orthorhombic Mg8(TeO4)(SO4)7 (Cmm2)
functional: r²SCAN0
total magnetic moment: 0.00 μB per formula unit

tetragonal Tc3P (I-4)
functional: r²SCAN
total magnetic moment: 0.00 μB per formula unit